Computed values

r²SCAN gives Cu8ZnGe2 [Immm] an average volume per atom of 12.8 A^3/atom.
r²SCAN gives Mg4O9Sb2 [P-3c1, No. 165] an average volume per atom of 10.8 A^3/atom.
GGA-PBEsol gives As2HfMn2 [I4/mmm, No. 139] an average volume per atom of 14.6 A^3/atom.
GAM predicts that AlIn3NP3 [Amm2, No. 38] has an average volume per atom of 22.1 A^3/atom.